With PBEsol, we obtain for trigonal Mg-Ca-Pt-Al compound MgCaPt2Al2 in P-3m1 a cell volume V of 111.3 Å³, a number of atoms in the cell of 6 and a volume per atom of 18.55 Å³. With PBE+D3(BJ), we obtain for W2Se3Te in Pmc21 a cell volume V (12 atoms) of 252.5 Å³. Calculations on antiperovskite Li3OBr in Pm-3m with WC yield a cell volume V (5 atoms) of 62.79 Å³. Calculations on Ni3In2Bi5 in P-3m1 with r2SCAN+rVV10 yield a cell volume V of 1529 Å³ and a number of formula units Z of 6. With r²SCAN, we obtain for triclinic Na2PbP2O7 in P-1 a cell volume V of 316.3 Å³ and a number of formula units Z of 2. Calculations on trigonal strontium manganese antimonide (SrMn2Sb2) in P-3m1 with LDA (remark: not the ground state; doubtful) yield a cell volume V of 114.9 Å³ and a number of atoms in the cell of 5. Calculations on chalcopyrite ZnGeP2 with r²SCAN yield a cell volume V of 317.9 Å³, a number of formula units Z of 4 and a volume per atom of 19.87 Å³. With PBEsol, we obtain for orthorhombic BaZn2As2 a cell volume V (20 atoms) of 448.2 Å³. With LDA, we obtain for orthorhombic cadmium mercury zinc telluride (Cd2Hg2ZnTe5) in Imm2 a cell volume V of 624.6 Å³, a number of formula units Z of 2 and a volume per atom of 31.23 Å³. With HSE06, we obtain for orthorhombic ordered Mg0.4Cd0.4Zn0.2S in Imm2 a cell volume V of 463.7 Å³, a number of atoms in the cell of 20 and a volume per atom of 23.18 Å³. With r²SCAN, we obtain for monoclinic Zr2BiAsSe2 in Cm a cell volume V of 272.4 Å³ and a number of atoms in the cell of 12. With PBE, we obtain for trigonal scandium gallium aluminum nitride (ScGaAl2N4) in P3m1 a cell volume V of 95.12 Å³, a number of formula units Z of 1 and a volume per atom of 11.89 Å³.